formula; space group; method; unit-cell volume [Å³]; number of atoms in the cell
Sc2HfPt3Ge3; Amm2; r²SCAN; 305.3; 18